Calculated properties

DFT (r2SCAN) predicts that Nb₄Rh₅As₅ (I4̄, no. 82) has a per-atom electron population of the occupied As(4p) states of 3.6 and a barycentre of the filled part of the As 4p band referenced to the valence band edge Ev of -3.34 eV. DFT (r2SCAN) gives MgGaAlO4 (P4122) a Ga quadrupolar coupling constant CQ (absolute value) of 5.25 MHz, a highest Ga NQR frequency of 2.78 MHz, an Al-site Vzz of -0.67 ×10²¹ V/m², a ηQ(Al) of 0.85, an Al quadrupolar coupling constant CQ (absolute value) of 2.37 MHz and a highest Al NQR frequency of 0.642 MHz. DFT (r2SCAN) predicts that the (110) surface of VMnGa5 (P4/mbm) has a specific surface energy of 1.1 J/m^2. r2SCAN+U gives the (0001) surface of InAlVF6 (P312) (ending in half a plane of In over 3 F) a vertical relaxation of surface indium (negative towards the centre of the slab) of -0.43 Å. DFT (LDA) gives GaAlBi2 (Pmm2) (remark: doubtful: it includes the strain energy of another functional's geometry) an E_form of 0.1 eV atom⁻¹. DFT (r2SCAN) predicts that a dilute As solute in η′-Cu₆Sn₅ (remark: it replaces Sn; with a chemical potential of 0.0 eV for the replaced atom) has a solution energy relative to the elemental solute of 0.15 eV. DFT (r2SCAN) gives ScMn₃Ni₈ (P3m1, no. 156) a density of states at the Fermi level of 1.00 per eV per atom. vdW-DF-C09 predicts that SnZn₄Se₅ (I4/mmm, no. 139) (at p = 15 GPa) has a density of states N(E) averaged over approximately EF ± 0.2 eV of 0.180 states/eV per atom.